Calculated properties

[r²SCAN] Au1 H3 Mg3 Pd2 in P-3m1, no. 164: net magnetic moment = 0.00 μB per formula unit
[revPBE] TiBe12 in I4/mmm: total moment μ_tot = 0.00 μB per formula unit
[HSE06] orthorhombic Y2TiO5: magnetic moment = 0.00 μB per formula unit
[r2SCAN+U] As1 Hf1 Ni1 O6 in P42nm, no. 102: net moment per formula unit = 1.00 μB
[r2SCAN+rVV10] Ca1 Pb4 Te5 in I4/mmm, no. 139: total magnetic moment per formula unit = 0.00 μ_B
[r2SCAN+rVV10] As1 Be1 In1 Mg1 Te2 in P63mc, no. 186: total magnetic moment = 0.00 μB per formula unit
[PBE0] beryllium dichloride (BeCl2) in Pa-3, no. 205: total spin moment per formula unit = 0.00 μB
[r²SCAN] Be1 In2 S12 Si5 in P1, no. 1: total spin moment = 0.00 μB per formula unit
[r²SCAN] Nb2Mo in I4/mmm: magnetic moment per formula unit = 0.00 μB
[PBEsol+SOC] Co2 In2 Pd3 in C2/m, no. 12 (remark: another spin order may be lower): magnetic moment per formula unit = 3.13 μB
[r²SCAN] Co2 Ge4 Zr3 in C2/m, no. 12: magnetic moment = 0.00 μB per formula unit
[PBEsol] Ga2 Mn3 Si1 in Cmmm, no. 65 (remark: another spin order may be lower): total spin moment = 6.39 μB/formula unit
[r²SCAN] MnAu2 in I4/mmm: magnetic moment = 4.21 μB/formula unit
[r²SCAN] Al3 Hf1 Si6 Y5 in Imm2, no. 44: magnetic moment = 0.00 μB/formula unit
[r2SCANh] Ca4 F8 N9 Na3 in C2/m, no. 12: total magnetic moment per formula unit = 0.00 μB
[r2SCAN+rVV10] AcAlF6 in P42/mcm: total spin moment = 0.00 μB per formula unit
[LDA] Ag1 Ce1 Sb2 in P4/nmm, no. 129 (remark: other calculations of this phase find no net moment): magnetic moment per formula unit = 0.53 μB
[r²SCAN] Na1 Se2 Sm1 in R-3m, no. 166 (remark: other calculations of this phase find no net moment): net moment = 5.0 μB/formula unit
[HSE06+D3] InSeBr in Pmmn: total magnetic moment per formula unit = 0.00 μ_B
[r²SCAN] FeRh4In3 in P4/mmm: magnetic moment = 0.00 μB/formula unit
[r²SCAN] Ca3 O4 Sn1 in Pmc21, no. 26: magnetic moment = 0.00 μB per formula unit
[r²SCAN] Ca2 N3 Pa1 in C2/m, no. 12: net moment = 0.00 μB/formula unit
[r²SCAN] Cu2ZnGeSe2S2 in C2: magnetic moment = 0.00 μB/formula unit
[r²SCAN] Eu3 O6 Sb1 in R-3, no. 148: magnetic moment = 20.0 μB per formula unit
[r2SCAN+D3] H8 K1 N3 in C2221, no. 20: total spin moment per formula unit = 0.00 μB
[r²SCAN] crednerite CuMnO2 (remark: not the ground state): net magnetic moment = 4.0 μB/formula unit
[r2SCAN+rVV10] rock-salt YP in Fm-3m: total magnetic moment per formula unit = 0.00 μ_B
[r2SCAN+D4] B1 Pt2 in P63/mmc, no. 194: total magnetic moment per formula unit = 0.00 μB
[HSE06] Co1 Cu3 Ni12 in P4/mmm, no. 123 (remark: another spin order may be lower): magnetic moment per formula unit = 11.00 μB
[r²SCAN] Sc3MnIn2 in P4/mmm (remark: another spin order may be lower): magnetic moment = 2.51 μB per formula unit
[PBEsol] Fe4 Nb5 Pd1 in C2/m, no. 12: total magnetic moment = 4.29 μB per formula unit
[r2SCAN+U] Cs2NiF5 in P4/mmm: magnetic moment = 0.00 μB/formula unit